compound & symmetry & theory & result \\
\hline
Y$_{2}$CoNi & I4$_{1}$md, no. 109 & r2SCAN meta-GGA & unit-cell volume 331.2 Å³; number of formula units Z 4 \\
YP$_{2}$O$_{6}$F & I2$_{1}$2$_{1}$2$_{1}$, no. 24 & r2SCAN meta-GGA & unit-cell volume 544.8 Å³; number of formula units Z 4 \\
Ba1 Ca1 Ge1 S4 & P21/m & r2SCAN meta-GGA & unit-cell volume (14 atoms) 359.5 Å³ \\
ordered Cd$_{0.5}$Hg$_{0.5}$O & I$\bar{4}$2d, no. 122 & r2SCAN meta-GGA & unit-cell volume 275.7 Å³; number of atoms in the cell 16 \\
ordered W$_{0.5}$Mo$_{0.5}$Si$_{2}$ & P4/mmm, no. 123 & PET-OMAD-S (machine-learned potential) & unit-cell volume 79.95 Å³; number of atoms in the cell 6 \\
YTiBr$_{2}$Cl$_{4}$ & P1, no. 1 & r²SCAN+D3(BJ)-ATM & unit-cell volume 230.8 Å³; number of atoms in the cell 8; volume per atom 28.85 Å³ \\
h-LuFeO$_{3}$ & P6$_{3}$cm, no. 185 & r²SCAN+U & unit-cell volume 361.2 Å³; number of formula units Z 6 \\
WMo$_{2}$S$_{3}$Se$_{3}$ & Cm, no. 8 & HSE06+D3(BJ) & unit-cell volume 320.8 Å³; number of formula units Z 2; volume per atom 17.82 Å³ \\
Cd6ZnSe7 & R3m & r2SCAN meta-GGA & unit-cell volume (hexagonal axes, 42 atoms) 1174 Å³; volume per atom 27.95 Å³ \\
monoclinic gadolinium oxide & C2/m, no. 12 & r2SCAN meta-GGA & unit-cell volume (Z = 6) 433.8 Å³ \\
zinc-blende GaP & F-43m & PET-MAD-S 1.6+D3(BJ) (machine-learned potential) & unit-cell volume (8 atoms) 159.3 Å³ \\
TaNiCo$_{2}$ & P4/mmm, no. 123 & r2SCAN meta-GGA & unit-cell volume (4 atoms) 47.46 Å³; volume per atom 11.87 Å³ \\
BaAl$_{2}$TiO$_{6}$ & P2$_{1}$/m, no. 11 & DFT (PBEsol) & unit-cell volume (Z = 2) 268.2 Å³ \\
L10 FePt & P4/mmm & optB88-vdW & unit-cell volume 27.97 Å³; number of atoms in the cell 2 \\
Sn$_{2}$ZrTiS$_{4}$Se$_{4}$ & C2/m, no. 12 & HSE06+D3(BJ) & unit-cell volume 533.2 Å³; number of formula units Z 2 \\
BaAl$_{2}$HfO$_{6}$ & P4/mmm, no. 123 & SevenNet-0 (machine-learned potential) & unit-cell volume 107.7 Å³; number of formula units Z 1; volume per atom 10.77 Å³ \\